First-principles data

PtAg5 (No. 123) was studied in PBEsol, where its resistivity from phonons at 300 K (in the basal plane) equals 2.644 μΩ cm, its resistivity from phonons at 300 K (along c) equals 3.208 μΩ cm, its electron-phonon coupling constant λ equals 0.150 and its electrons' mean free path at 300 K equals 36.39 nm.
Ta2CO (No. 156) was studied in PBEsol (remark: doubtful), where its resistivity from phonons at 300 K (in the basal plane) equals 69.52 μΩ cm, its resistivity from phonons at 300 K (along c) equals 126.8 μΩ cm, its electron-phonon coupling constant λ equals 0.317 and its electrons' mean free path at 300 K equals 7.074 nm.
Within r2SCAN, aluminum diboride (No. 191) is found to have a resistivity from phonons at 300 K (in the basal plane) of 4.195 μΩ cm, a resistivity from phonons at 300 K (along c) of 3.501 μΩ cm, an electron-phonon coupling constant λ of 0.473 and an electrons' mean free path at 300 K of 27.41 nm.
SrMgAl2Ge2 (No. 164) was studied in r2SCAN, where its resistivity from phonons at 300 K (in the basal plane) equals 14.33 μΩ cm, its resistivity from phonons at 300 K (along c) equals 83.81 μΩ cm, its electron-phonon coupling constant λ equals 0.572 and its electrons' mean free path at 300 K equals 8.588 nm.
LaAg3Al2 (P6/mmm) was studied in PBEsol, where its resistivity from phonons at 300 K (in the basal plane) equals 43.87 μΩ cm, its resistivity from phonons at 300 K (along c) equals 28.88 μΩ cm, its electron-phonon coupling constant λ equals 0.598 and its electrons' mean free path at 300 K equals 4.432 nm.
Within r2SCAN, MgAgCu2 (No. 119) is found to have a resistivity from phonons at 300 K (in the basal plane) of 3.846 μΩ cm, a resistivity from phonons at 300 K (along c) of 3.624 μΩ cm, an electron-phonon coupling constant λ of 0.230 and an electrons' mean free path at 300 K of 22.04 nm.
Pd5SnP (No. 123) was studied in r2SCAN, where its resistivity from phonons at 300 K (in the basal plane) equals 20.95 μΩ cm, its resistivity from phonons at 300 K (along c) equals 17.52 μΩ cm, its electron-phonon coupling constant λ equals 0.355 and its electrons' mean free path at 300 K equals 8.814 nm.
Ru4RhAl (No. 187) was studied in r2SCAN, where its resistivity from phonons at 300 K (in the basal plane) equals 19.05 μΩ cm, its resistivity from phonons at 300 K (along c) equals 82.30 μΩ cm, its electron-phonon coupling constant λ equals 0.939 and its electrons' mean free path at 300 K equals 3.345 nm.